Simulation summary

Task: estimate the r2SCAN+U+rVV10 shifted to the HSE06 gap result for MnCaK2Cl6 (space group R-3).
Answer: onset of direct absorption at 1 per μm 5.87 eV, computed onset above band gap 0.07 eV, onset of direct absorption at 10 per μm 6.79 eV, direct absorption at 589 nm 0.00 per μm and efficiency of an ideal solar cell 0.5 μm thick by direct absorption 0.0 %

Q: What does PET-MAD-S 1.6 (machine-learned potential) give for MgRb2Po2 (space group Ibam)?
A: The bulk modulus is 16 GPa.

Task: estimate the GGA-PBEsol result for PtSbTe (space group P213).
Answer: density 10.54 g/cm³, energy above competing phases 37 meV/atom and states at Fermi level 0.45 per eV per atom

Task: estimate the r2SCAN+D3(BJ) result for Hf2SSe3 (space group P3m1) (-1% biaxial strain in the (0001) plane).
Answer: strain normal to the (0001) plane 0.443 %

Q: What does r²SCAN give for BiIn2La5 (space group I4/mcm)?
A: The computed band gap with spin-orbit coupling is 0.00 eV.

Q: What does r²SCAN give for IrMg2H5 (space group I4mm)?
A: The mean Bader basin volume (Mg) is 5.9 Å³, the mean Bader basin volume (Ir) is 26.4 Å³ and the mean Bader basin volume (H) is 6.9 Å³.

Q: What does GGA-PBEsol give for InSrSiH (space group P3m1)?
A: The lowest optical phonon at the zone centre (negative if imaginary) is 110.6 cm⁻¹.

Task: estimate the r²SCAN result for ZnFe8Zr3 (space group R3m).
Answer: energy of formation -0.13 eV per atom

Q: What does optB86b-vdW give for AgZnZrHf (space group P4mm)?
A: The volume is 18.9 Å³ per atom.

Task: estimate the r2SCAN with HSE06 band edges result for a nitrogen-on-indium antisite (N_In) in InN (in equilibrium with the phases into which the crystal would decompose).
Answer: formation energy with Fermi level at valence band top (charge +1) 5.89 eV

Q: What does r²SCAN give for GaCo6V (space group P4/mmm)?
A: The mean spins with what they induce (V) is 1.55 μB.

Task: estimate the r2SCAN+rVV10 result for NaNpBr4 (space group Imma).
Answer: electron mass (along b) 7.9 m_e

Q: What does r2SCAN+rVV10 shifted to the HSE06 gap give for NpI2F (space group R3m)?
A: The refractive index at long wavelengths is 2.10, the electronic permittivity is 4.43, the refractive index at 589 nm is 2.18, the birefringence at long wavelengths is 0.040, the birefringence at 589 nm is 0.035 and the Abbe number is 15.

Task: estimate the HSE06+D3(BJ) result for W2VSnS8 (space group Imm2) (-2.25% biaxial strain in the (010) plane, other dimensions held).
Answer: energy relative to the unstrained cell 14.19 meV/atom and mean in-plane stress, positive in tension -5.885 GPa

Q: What does r²SCAN give for Co8Cu (space group I4/mmm)?
A: The volume is 10.9 Å³ per atom.

Task: estimate the r2SCAN+rVV10 result for amorphous Si-N-C (36 at.% N and 25 at.% C, balance Si, ρ = 3.017 g/cm³) (remark: a learned potential made the glass).
Answer: harmonic heat capacity (500 K) 0.998 J/(g K) and harmonic heat capacity (600 K) 1.07 J/(g K)

Task: estimate the r2SCAN+rVV10 result for PuZnTlS3 (space group Cmcm).
Answer: energy above hull 53 meV/atom, cohesive energy 4.11 eV/atom, density 6.75 g/cm³ and formation energy with spin-orbit coupling -1.239 eV/atom

Task: estimate the GGA-PBEsol result for Ti3RhZn2 (space group P4mm).
Answer: resistivity at 300 K 80.5 μΩ cm

Task: estimate the r2SCAN+rVV10 result for Ag(111) deposited on FeB-type TiSi(110).
Answer: work of separation 2.00 J/m², work of adhesion (at most twice the metal's surface energy) 2.00 J/m², contact angle 52 degrees and spacing 1.93 Å

Q: What does HSE give for the (001) surface of Ba4P2O (space group Cmce) (ending in half a plane of Ba over Ba, from the bulk band edges)?
A: The surface ionization energy is 2.12 eV.

Task: estimate the r2SCAN+rVV10 result for rutile-type CaBr2 (space group P42/mnm).
Answer: electron density of states mass 0.86 m_e, effective density of conduction states at 300 K 2e+19 per cm³, distance to the next conduction band 0.26 eV, hole mass 1.7 m_e, hole density of states mass 1.7 m_e and effective density of valence states at 300 K 5.5e+19 per cm³

Q: What does r²SCAN give for SrMnS2 (space group Cmcm)?
A: The mean electron mass is 0.95 electron masses.

Q: What does GGA-PBEsol give for PbAg2SrCl6 (space group R-3) (-0.75% uniaxial strain along [1-100])?
A: The computed smallest direct gap is 3.302 eV.

Task: estimate the r2SCAN+rVV10 result for Bi2ZnTi4 (space group I4/mcm).
Answer: density 8.04 g/cm³, energy above competing phases -7 meV/atom, cohesive energy 4.06 eV/atom and states at Fermi level 0.63 per eV per atom